* LaAgNiZn in R3m: PBEsol conventional cell volume (hexagonal axes, Z = 3) 235.4 Å³
* monoclinic HfTeSCl2 in Cm: r2SCAN+D3(BJ) conventional cell volume (Z = 4) 509.1 Å³, volume per atom 25.46 Å³
* trigonal ordered Sn0.75Si0.25 in P3m1: PET-MAD-S 1.6 (machine-learned potential) conventional cell volume 250.8 Å³, number of atoms in the cell 8
* Ge2Se3 in P-31m: optB86b-vdW conventional cell volume 275.6 Å³, number of atoms in the cell 10
* monoclinic W6Co5Al2 in C2/m: r2SCAN conventional cell volume (26 atoms) 340.6 Å³
* Pb4GeSn3 in P-43m: mBEEF conventional cell volume 291.5 Å³, number of atoms in the cell 8
* trigonal GaAlN2 in P3m1: r2SCAN+rVV10 conventional cell volume 43.36 Å³, number of formula units Z 1, volume per atom 10.84 Å³
* orthorhombic SrPdAuGe2 in F222: LDA conventional cell volume (20 atoms) 394.2 Å³
* tetragonal Al3Mo2Cu in P4/mmm: r2SCAN conventional cell volume (6 atoms) 88.76 Å³
* rhombohedral PbGeCTe in R3m: LDA conventional cell volume (hexagonal axes, 12 atoms) 252.3 Å³
* tetragonal SrAm3V4O16 in P-4m2: r2SCAN conventional cell volume (Z = 1) 340.8 Å³
* wolframite-type scandium orthoniobate: PBEsol conventional cell volume (12 atoms) 138.1 Å³
* alpha-tin(II) selenide in Pnma: r2SCAN+rVV10 conventional cell volume (8 atoms) 217.4 Å³, volume per atom 27.18 Å³
* trigonal SnPb3C2Ge2 in P3m1: PBE conventional cell volume 189.2 Å³, number of atoms in the cell 8, volume per atom 23.65 Å³
* α-HScO2 in Pnma: r2SCAN conventional cell volume (Z = 4) 158.3 Å³
* rhombohedral Ru4Ge3C in R3: PET-OMat-S (machine-learned potential) conventional cell volume (hexagonal axes, Z = 3) 330.9 Å³
* monoclinic ZnGaSnBi3 in C2: r2SCAN conventional cell volume 407.3 Å³, number of atoms in the cell 12, volume per atom 33.94 Å³
* rhombohedral KPtBe2 in R-3m: r2SCAN+rVV10 conventional cell volume (hexagonal axes, 12 atoms) 234.5 Å³
* tetragonal LaIr2B2C in I4/mmm: HSE06 conventional cell volume (12 atoms) 155.7 Å³
* SnGeSi4N8 in R3m: PET-MAD-S 1.6 (machine-learned potential) conventional cell volume (hexagonal axes) 390.6 Å³, number of formula units Z 3
* monoclinic ordered In0.5Al0.5Sb0.25As0.75 in Cm: r2SCAN+D3(BJ)+SOC conventional cell volume (16 atoms) 426.2 Å³, volume per atom 26.64 Å³
* monoclinic Pb4STe3 in C2/m: PBEsol conventional cell volume 500.5 Å³, number of formula units Z 2
* orthorhombic MgInAlS4 in Imma: r2SCAN conventional cell volume 569.8 Å³, number of formula units Z 4
* rhombohedral cesium lead trifluoride: r2SCAN conventional cell volume (hexagonal axes, Z = 6) 662.7 Å³, volume per atom 22.09 Å³
* orthorhombic Ba2IrRuIn4 in Amm2: r2SCAN conventional cell volume (Z = 2) 421.8 Å³
* RuAl2 in I4/mmm: MACE-MPA-0 (machine-learned potential) conventional cell volume (Z = 2) 82.71 Å³
* V6Mo in C2/m: r2SCAN conventional cell volume (14 atoms) 191.2 Å³, volume per atom 13.66 Å³
* cubic Al4As3N in P-43m: r2SCAN conventional cell volume (Z = 1) 151.2 Å³
* tetragonal ordered Hf0.5Ti0.5O2 in I4_1/amd: r2SCAN conventional cell volume (24 atoms) 289.5 Å³, volume per atom 12.06 Å³
* scheelite-type barium molybdate(VI): LDA conventional cell volume (24 atoms) 376.7 Å³, volume per atom 15.70 Å³
* Ba2CuCd4Al3 in P-4m2: r2SCAN conventional cell volume 253.6 Å³, number of atoms in the cell 10
* tetragonal Ti2RuNiBi2 in I-42d: optB88-vdW conventional cell volume (24 atoms) 479.3 Å³